Simulation summary

1. monoclinic gallium oxide, H_i-O_i complex: r2SCAN (remark: the host may rearrange around H_i–O_i(0)) metastable transition level above valence band (+1/0) 2.02 eV, metastable transition level above valence band (0/-1) 1.25 eV